Computed values

Task: estimate the r²SCAN result for V6Ga2C (P4/mmm).
Answer: volume of the unit cell 114.4 Å³ and number of atoms in the cell 9

Q: What does DFT-LDA give for MnSn2 (I4/mcm, #140)?
A: The volume of the unit cell is 216.6 Å³ and the number of atoms in the cell is 12.

Task: estimate the PET-MAD-S 1.6 (machine-learned potential) result for CdSnZn2Te4 (I-4, #82).
Answer: volume of the unit cell 543.9 Å³, number of formula units Z 2 and volume per atom 33.99 Å³

Q: What does GGA-PBEsol give for hcp Pt?
A: The volume of the unit cell (2 atoms) is 30.25 Å³.

Task: estimate the r²SCAN result for Pb3CdTe4 (I4/mmm, #139).
Answer: volume of the unit cell 1064 Å³ and number of formula units Z 4

Task: estimate the r²SCAN result for SmCr2Si2 (I4/mmm).
Answer: volume of the unit cell 175.1 Å³, number of atoms in the cell 10 and volume per atom 17.51 Å³

Q: What does r²SCAN give for GdNi2Al3 (P6/mmm)?
A: The volume of the unit cell is 285.1 Å³, the number of formula units Z is 3 and the volume per atom is 15.84 Å³.

Task: estimate the MACE-MPA-0 (machine-learned potential) result for BaCuO2 (Cmcm, #63).
Answer: volume of the unit cell (Z = 4) 268.0 Å³ and volume per atom 16.75 Å³